Calculated properties

compound; space group; method; lightness in the CIE L*a*b* color space; CIE a*; colour coordinate b*; C* value in CIELAB color space
Sc8AsP3Te4; R-3m; r²SCAN; 64; 2; 1; 2